Calculated properties

Ag4 Li3 Zn2 (No. 164) | DFT (r2SCAN) | permittivity at 633 nm (ε1): -20 | permittivity at 633 nm (ε2): 4.5